Compound  Space group  System  Theory  Remark  Result
C10H16N2O2  #2  -  LDA  -  calculated E_g^dir 3.039 eV
Hf2SnS4Se2  P3m1  at 2 GPa  HSE12s  -  calculated E_g^dir 2.030 eV
Ga2In3P2Sb3  #5  -1.6% biaxial strain in the (010) plane  HSE06  -  calculated E_g^dir 0.871 eV
Cs2SiF6  Fm-3m  +1% biaxial strain in the (111) plane  BLYP  -  calculated E_g^dir 7.017 eV
Ba2GeSe4  #11  +3% biaxial strain in the (100) plane  DD-r2SCANH  -  calculated E_g^dir 2.942 eV
CsH2N  Cm  +1% biaxial strain in the (100) plane  HSE06  -  calculated E_g^dir 3.150 eV; elastic strain energy 0.058 meV per atom; average in-plane stress (tensile positive) 0.155 GPa
ordered Cd0.8Mg0.2Se  #82  -  HSE06  -  calculated E_g^dir 1.903 eV; direction-averaged hole mass m_h (harmonic mean) 0.326 m_e
AlGa2ScN4  #82  -  r2SCAN+rVV10  -  calculated E_g^dir 3.612 eV
Hf2TiS5Se  Cm  sheet, 2 layers  r2SCAN+D3(BJ)  -  calculated E_g^dir 0.735 eV
Fr4BiAsN4  Fmm2  -  r2SCAN+SOC  doubtful: the gap is so narrow that the bands may be crossed or inverted  calculated E_g^dir 0.139 eV
Zn3CdSeTe3  #38  -  r²SCAN  -  calculated E_g^dir 0.723 eV
CuC2N3  Cmcm  +2.4% shear strain between [001] and [100]  DD-RSH-CAM  -  calculated E_g^dir 4.907 eV; median optical transition energy E_med 8.483 eV